Calculated properties

- K$_2$Cd$_2$Te$_2$S (C2/m): r2SCAN+rVV10 shifted to the HSE06 gap refractive index at long wavelengths 2.35, electronic permittivity 5.51, refractive index at 589 nm 2.58, birefringence at long wavelengths 0.097, birefringence at 589 nm 0.169, onset of direct absorption at 1 per μm 2.50 eV
- Cs$_2$CeSnS$_4$ (P2/m): r2SCAN+rVV10 shifted to the HSE06 gap refractive index at long wavelengths 2.66, electronic permittivity 7.09, refractive index at 589 nm 2.25, birefringence at long wavelengths 0.632, birefringence at 589 nm 0.656, onset of direct absorption at 1 per μm 1.08 eV